Within r2SCAN+rVV10, BaGeRb₂Te₄ (P1, No. 1) is found to have a total spin moment per formula unit of 0.00 μB. Fe₂SiSn (P6̄m2, No. 187) was studied in DFT-PBEsol (remark: another spin order may be lower), where its magnetic moment equals 2.62 μB per formula unit. Nb3C (Pmmn) was studied in DFT-r2SCAN, where its net magnetic moment equals 0.00 μB per formula unit. CuNiF6 (R-3) was studied in DFT-r2SCAN, where its total spin moment equals 1.00 μB/formula unit.